Calculated properties

PbPdF6 (space group R-3m) was studied in r2SCAN+rVV10, where its unit cell volume (hexagonal axes, Z = 3) equals 314.6 Å³.

double perovskite BaNdMn2O6 was studied in r2SCAN+U, where its unit cell volume (Z = 1) equals 118.0 Å³ and its volume per atom equals 11.80 Å³.

orthorhombic barium metatitanate was studied in PBE, where its unit cell volume equals 135.5 Å³ and its number of atoms in the cell equals 10.

NaSi3BO8 (space group P-1) was studied in BLYP, where its unit cell volume (26 atoms) equals 313.0 Å³.

Ag2Al3 (space group I4/mmm) was studied in PET-MAD-S 1.6 (machine-learned potential), where its unit cell volume equals 167.0 Å³ and its number of atoms in the cell equals 10.

Sr2GaAl7 (space group P-4m2) was studied in PBEsol, where its unit cell volume equals 216.4 Å³ and its number of formula units Z equals 1.

Zr2PtNiGe2 (space group R3m) was studied in CAM-B3LYP, where its unit cell volume (hexagonal axes, 18 atoms) equals 327.2 Å³.

ZrV (space group P4/nmm) was studied in vdW-DF-cx, where its unit cell volume equals 70.33 Å³ and its number of atoms in the cell equals 4.